First-principles data

According to r2SCAN with HSE06's shift, germanium-antimony-tellurium glass (7 at.% Ge, 22 at.% Sb and 71 at.% Te) (remark: a learned potential made the glass) has a n(1550 nm) of 4.883.
At the r2SCAN with HSE06's shift level, germanium-arsenic-tellurium glass (33 at.% Ge, 25 at.% As and 42 at.% Te) (remark: a learned potential made the glass) shows a n(1550 nm) of 4.510.
According to r2SCAN with HSE06's shift, germanium-silicon-tellurium glass (27 at.% Ge, 37 at.% Si and 36 at.% Te) (remark: a learned potential made the glass) has a n(1550 nm) of 4.092.